Calculated properties

r2SCAN meta-GGA gives H₄Li₂Zn in Fd3̄m a cell volume V of 479.9 Å³ and a number of formula units Z of 8.
r2SCAN meta-GGA predicts that BaPtSn₃ in I4mm has a cell volume V (Z = 2) of 271.5 Å³ and a volume per atom of 27.15 Å³.
DFT-LDA gives HfSSe in P2₁/m a cell volume V of 130.9 Å³ and a number of formula units Z of 2.
DFT (PBEsol) predicts that PdV₅ in P4/mmm has a cell volume V (6 atoms) of 79.34 Å³.
MACE-MPA-0 (machine-learned potential) gives BaKNbO₆Sn in F4̄3m a cell volume V (Z = 4) of 559.2 Å³.
r2SCAN+rVV10 gives As₂MgZn in P2₁/c a cell volume V (16 atoms) of 328.0 Å³.
DFT (PBEsol) gives Al₃MnOs₂ in Cmmm a cell volume V of 160.5 Å³, a number of formula units Z of 2 and a volume per atom of 13.38 Å³.
PBE+D3(BJ) predicts that zinc-blende ZnS in F4̄3m has a cell volume V (Z = 4) of 156.0 Å³.
r2SCAN meta-GGA predicts that LiSn3 in Cmce has a cell volume V of 778.9 Å³, a number of formula units Z of 8 and a volume per atom of 24.34 Å³.
r2SCAN+rVV10 predicts that Na2BaPb in Fm-3m has a cell volume V of 495.7 Å³ and a number of formula units Z of 4.
PET-OMat-S+D3(BJ) (machine-learned potential) predicts that Ga2SeS in Cm has a cell volume V of 551.6 Å³ and a number of formula units Z of 6.
DFT (PBE) gives Si₄TiW₂Zr in Pm a cell volume V of 121.7 Å³ and a number of formula units Z of 1.
r2SCAN+rVV10 predicts that HgV₂O₆ (mercury(II) metavanadate) in C2/c has a cell volume V of 430.9 Å³, a number of formula units Z of 4 and a volume per atom of 11.97 Å³.
DFT (PBEsol) predicts that CrNb₈O₇Ti in P4/mmm has a cell volume V (17 atoms) of 212.8 Å³ and a volume per atom of 12.52 Å³.
DFT (PBEsol) gives GaIr₅MoRh in Pmmm a cell volume V (8 atoms) of 112.4 Å³.
r2SCAN meta-GGA predicts that MnRh₄Zn₃ in Pmmm has a cell volume V (8 atoms) of 107.2 Å³.
DFT (PBEsol) predicts that AsHSr in P2₁/m has a cell volume V of 128.7 Å³ and a number of formula units Z of 2.
MEAM (force field) predicts that Co₃Ti in I4/mmm has a cell volume V of 92.84 Å³, a number of atoms in the cell of 8 and a volume per atom of 11.61 Å³.
r2SCAN+rVV10 predicts that Ni₄P₃Ti₂ in Pm has a cell volume V (Z = 5) of 532.8 Å³ and a volume per atom of 11.84 Å³.
BEEF-vdW predicts that Pt3AuSi6 in R-3m has a cell volume V (hexagonal axes) of 508.9 Å³, a number of formula units Z of 3 and a volume per atom of 16.96 Å³.
DFT (PBEsol) predicts that K2TlVSe4 in I-42m has a cell volume V (Z = 2) of 467.3 Å³ and a volume per atom of 29.21 Å³.
PW91 predicts that BiLi₂NbO₆ in R3̄ has a cell volume V (hexagonal axes, 30 atoms) of 346.9 Å³.
HSEsol predicts that Ru₂TaTi₂V₂Zr in P4̄m2 has a cell volume V (Z = 1) of 125.0 Å³.
DFT (PBEsol) predicts that Si₄Ti₃Zr in Pmmm has a cell volume V (8 atoms) of 119.7 Å³.
HSE06 hybrid DFT gives skutterudite rhodium triantimonide a cell volume V (32 atoms) of 791.7 Å³.
r2SCAN meta-GGA gives CdNdPd in P6̄2m a cell volume V of 205.9 Å³ and a number of atoms in the cell of 9.
DFT (PBE) predicts that cubic BZO has a cell volume V of 75.38 Å³ and a number of formula units Z of 1.
WC gives half-Heusler BiCoZr a cell volume V (Z = 4) of 232.2 Å³ and a volume per atom of 19.35 Å³.
r2SCAN meta-GGA predicts that Pd5AuAl6 in Cmmm has a cell volume V of 347.8 Å³ and a number of formula units Z of 2.
r2SCAN meta-GGA gives G-phase Ge₇Ni₁₆Sc₆ a cell volume V (116 atoms) of 1542 Å³.
HSE06 hybrid DFT predicts that β-Ga2Se3 in Cc has a cell volume V of 508.7 Å³ and a number of atoms in the cell of 20.
DFT-LDA gives AgAuInPd in I4̄m2 a cell volume V of 131.7 Å³ and a number of formula units Z of 2.